{"formula": "orthorhombic Hg2BeTe3", "sg": "Cmc21, No. 36", "xc": "LDA", "unit cell volume (24 atoms) [Å³]": 684.5}
{"formula": "rhombohedral BiNbNa2O6", "sg": "R-3, No. 148", "xc": "PBEsol", "volume of the unit cell (hexagonal axes) [Å³]": 374.7, "number of atoms in the cell": 30, "volume per atom [Å³]": 12.49}
{"formula": "monoclinic BiLiSi2O6", "sg": "C2/c, No. 15", "xc": "r²SCAN", "volume of the conventional unit cell [Å³]": 515.6, "number of atoms in the cell": 40}
{"formula": "monoclinic CrBeBO4", "sg": "C2/m, No. 12", "xc": "PBE", "cell volume V (Z = 4) [Å³]": 224.0}
{"formula": "hexagonal SnNiSc", "sg": "P63mc, No. 186", "xc": "PBEsol", "unit cell volume (6 atoms) [Å³]": 106.0}
{"formula": "CsCl-type TlCa", "xc": "r2SCAN+rVV10", "cell volume V [Å³]": 56.18, "number of atoms in the cell": 2}
{"formula": "tetragonal Zr2HfN4", "sg": "I-42d, No. 122", "xc": "PET-OMat-S (machine-learned potential)", "volume of the unit cell (28 atoms) [Å³]": 443.0}
{"formula": "Ti6GaPb", "sg": "Pm-3", "xc": "MACE-MPA-0 (machine-learned potential)", "conventional cell volume [Å³]": 139.0, "number of atoms in the cell": 8}
{"formula": "triclinic TeSe", "sg": "P1, No. 1", "xc": "r²SCAN", "cell volume V (Z = 3) [Å³]": 193.0, "volume per atom [Å³]": 32.17}
{"formula": "rhombohedral Nb4WC5", "sg": "R-3m, No. 166", "xc": "PBE", "volume of the conventional unit cell (hexagonal axes) [Å³]": 332.9, "number of atoms in the cell": 30}
{"formula": "tetragonal TiEuNaO4", "sg": "P4/nmm, No. 129", "xc": "r²SCAN", "unit cell volume [Å³]": 177.1, "number of formula units Z": 2}
{"formula": "orthorhombic Mo2BaO7", "sg": "Pbcm, No. 57", "xc": "r²SCAN", "cell volume V [Å³]": 721.6, "number of formula units Z": 4}